Calculated properties

Sb2F7 (P21/m), S on F's site, site 2e at 0.34 0.25 0.62, in the growth that favours it most / r2SCAN+rVV10 with HSE06 band edges (remark: further charges may be stable) / formation energy with Fermi level in mid gap 2.33 eV
rhombohedral lanthanum oxyfluoride, F_i / r2SCAN with HSE06 band edges / transition level above valence band (+1/-1) 1.30 eV / transition level below conduction band (+1/-1) 4.55 eV
Mo2Al (Cmcm) / DFT (r2SCAN) / volume 15 Å³/atom
Ba1 Mg3 Se4 (P6_3/mmc, hexagonal) / DFT-PBEsol / lowest optical phonon at the zone centre (negative if imaginary) 31.84 cm⁻¹ / mean electronic relative permittivity 6.845 / long-wavelength refractive index (mean over directions) 2.616
Ruddlesden-Popper Sr2HfO4 (I4/mmm, tetragonal), F_O, site 4e at 0 0 0.16 / hybrid DFT (HSE06) (remark: The perfect crystal gains by a distortion that a defect or a carrier set off in another calculation, so it is probably unstable at 0 K, and these numbers are for the undistorted form) / transition level above valence band (+1/-1) 4.66 eV / transition level below conduction band (+1/-1) 0.60 eV
Nb4NiSi (P4/mcc) / DFT (r2SCAN) / field gradient Vzz (Nb) 4.36 ×10²¹ V/m² / field gradient's asymmetry (Nb) 0.08 / quadrupole coupling size (Nb) 33.8 MHz / highest NQR line (Nb) 5.62 MHz / field gradient Vzz (Ni) 3.05 ×10²¹ V/m² / field gradient's asymmetry (Ni) 0.00
Ca2SiO4 (P-3m1) / DFT (r2SCAN) / shear modulus 48 GPa / Young's modulus 122 GPa; vs expt.: Ca2SiO4 (phase not stated): Young's modulus 140 GPa
B2 Cr1 O6 Y1 (R-3, rhombohedral) / r2SCAN with spin–orbit coupling / magnetic anisotropy constant -0.058 MJ/m³ / magnetic anisotropy energy -0.037 meV per magnetic atom / spin magnetisation 0.34 T
Ge1 P2 S6 (R3, rhombohedral), at 600 K / r2SCAN+rVV10 / lattice thermal conductivity within one 100 nm grain (a) 2.9 W/(m K) / lattice thermal conductivity within one 100 nm grain (b) 2.9 W/(m K) / lattice thermal conductivity within one 100 nm grain (c) 0.66 W/(m K)
ZrIrAl (Amm2) / DFT (r2SCAN) / width of hyperbolic range 0.00 eV / mean interband ε2 from 800 to 2500 nm 49
Ca1 Ga4 Sm1 (F-43m, cubic) / DFT (r2SCAN) (remark: 4f moments left out) / net magnetic moment 0.0 μB/atom
K6CoS4 (P63mc) / r2SCAN+rVV10 / bulk over shear modulus 2.01 / longitudinal sound speed 4.44 km/s / transverse sound speed 2.43 km/s / mean sound speed 2.70 km/s / Debye temperature 265 K / minimum lattice thermal conductivity 0.56 W/(m K)